First-principles data

According to r2SCAN meta-GGA, Ca2Pd6P (R-3m) has an E_form of -0.80 eV per atom.
At the r2SCAN+rVV10 level, non-crystalline Al0.39Zn0.35In0.26Ox (remark: a learned potential made the glass) shows a c_v (harmonic, 100 K) of 0.206 kJ/(kg K), a c_v (harmonic, 150 K) of 0.310 kJ/(kg K), a c_v (harmonic, 200 K) of 0.393 kJ/(kg K), a c_v (harmonic, 250 K) of 0.457 kJ/(kg K), a c_v (harmonic, 300 K) of 0.505 kJ/(kg K) and a c_v (harmonic, 400 K) of 0.568 kJ/(kg K).
At the r2SCAN meta-GGA level, Rb4PbO4 (P-1) shows a bulk elastic modulus of 32 GPa.
At the r2SCAN meta-GGA level, CuMg14ZnO16 (P4/mmm) shows a convex hull distance ΔE_hull of 22 meV atom⁻¹, a cohesive energy of 5.07 eV per atom and a calculated density of 4.03 g/cm³.
According to r2SCAN+U+rVV10, Tl2CuVCl6 (P-3m1) has a magnitude of the V spin magnetic moment with spin-orbit coupling of 1.80 μ_B and a total m_s (with SOC) of 2.00 μB per formula unit.
According to r2SCAN+rVV10, RaCa2As2 (P-3m1) has a V_zz(Ra) of -5.47 ×10²¹ V/m², an asymmetry parameter of the electric field gradient at Ra of 0.00, a V_zz(Ca) of 1.18 ×10²¹ V/m², an asymmetry parameter of the electric field gradient at Ca of 0.00, a Ca quadrupolar coupling magnitude of 1.17 MHz and a highest Ca NQR frequency of 0.250 MHz.
At the r2SCAN+rVV10 level, Sn2SbSe (P4mm) shows a Sn 5s orbital occupancy per atom of 1.7, a Sn 5s-band center vs. E_F (occupied states) of -6.65 eV, a Sn 5p orbital occupancy per atom of 2.1, a Sb 5s orbital occupancy per atom of 1.6, a Sb 5s-band center vs. E_F (occupied states) of -9.37 eV and a Sb 5p orbital occupancy per atom of 3.4.
According to r2SCAN meta-GGA, La3FeGaS7 (P6_3) (at 300 K) has a median mean free path of heat-carrying phonons of 19 nm, a median speed of heat-carrying phonons of 2.2 km/s and a median relaxation time of heat-carrying phonons of 6.2 ps.
According to Boltzmann equation in r2SCAN+U, Mn3WO6 (R-3) has a relative contribution of phonon coherences to the lattice thermal conductivity at room temperature (BTE, r2SCAN+U) of 32.72 % and a mean relative phonon linewidth at room temperature (BTE, r2SCAN+U) of 6.02 %.
At the r2SCAN meta-GGA level, Co2AlO4 (Imma) shows a largest site-resolved magnetic moment of 2.40 μ_B, a net magnetization of 0.00 T and an energy advantage of parallel spin alignment over the best alternative arrangement of -22 meV per magnetic atom.
At the r2SCAN meta-GGA level, K3PrDy2O6 (C2/m) shows an electron effective mass m* of 0.73 mₑ.
According to DFT (PBEsol), VIr2Zn (P4/mmm) has a θ_D^el of 362.2 K.
At the HSE06 hybrid DFT level, MgCoPtSi2 (C2/m) (1 + 1 superlattice) (remark: doubtful: it includes the strain energy of another functional's geometry) shows an E_form of -0.41 eV per atom.
At the r2SCAN meta-GGA level, Nb2BS (P63/mmc) shows an average volume per atom of 14.2 Å^3/atom.
According to r2SCAN meta-GGA, Ni3PdSi4(012) (P2_1/m) (outermost layer 4 Si, subsurface Ni3Pd) has an azimuthally averaged tensile surface stress of -0.4 N/m.
At the r2SCAN meta-GGA level, SrTl2Se2O8 (R-3m) shows a theoretical bandgap energy of 4.24 eV.
At the HSE06 hybrid DFT level, Na2FeSnS4 (I-4) shows a theoretical direct band gap of 2.56 eV and a theoretical band gap with SOC of 2.43 eV. Measurements on NaSn0.5Fe0.5S2 (alloy, trigonal, R-3m) find a band gap of 1.5 eV (powder).
According to r2SCAN meta-GGA, Hf2Ru5SiB2 (P4/mbm) has a volume-normalised absorption cross-section of a small spherical particle in water over 400–700 nm of 7.8 μm²/μm³ and a volume-normalised absorption cross-section of a small spherical particle in water over 700–1350 nm of 5.4 μm²/μm³.
According to r2SCAN meta-GGA, Sr2Ca3Ag2 (C2/m) has a V_zz(Sr) of 2.36 ×10²¹ V/m², an asymmetry parameter of the electric field gradient at Sr of 0.85, a Sr quadrupolar coupling magnitude of 17.4 MHz, a highest Sr NQR frequency of 2.72 MHz, a V_zz(Ag) of 3.35 ×10²¹ V/m² and an asymmetry parameter of the electric field gradient at Ag of 0.29.
At the r2SCAN meta-GGA level, YBi2O4I (P4/mmm) shows a valence-band separation E_v1 − E_v2 of 0.20 eV.
At the r2SCAN meta-GGA level, Ca2RhPdN (P4/mmm) shows a C11 of 128 GPa, a C12 of 25.6 GPa, a C13 of 56.2 GPa, a C33 of 358 GPa, a C44 of 28.0 GPa and a C66 of 10.6 GPa.
At the r2SCAN meta-GGA level, Sc6SiAs2Te3 (C2/m) shows a R at λ = 450 nm of 36 %, a R at λ = 550 nm of 35 %, a R at λ = 633 nm of 38 % and a R at λ = 650 nm of 39 %.
According to r2SCAN meta-GGA, a random alloy of Co0.746Al0.254 (Fm-3m) has an average Co–Co nearest-neighbor distance of 2.53 Å, an average cobalt–aluminum nearest-neighbour (NN) separation of 2.53 Å and an average Al–Al nearest-neighbor distance of 2.67 Å.
According to r2SCAN meta-GGA, NaAuF4 (I4/mcm) has a c_V(298 K) of 0.431 kJ/(kg K).